First-principles data

Within GGA-PBEsol, VCo5Cu2 (space group I4/mmm) (remark: doubtful) is found to have a cell volume V (16 atoms) of 171.6 Å³ and a volume per atom of 10.72 Å³.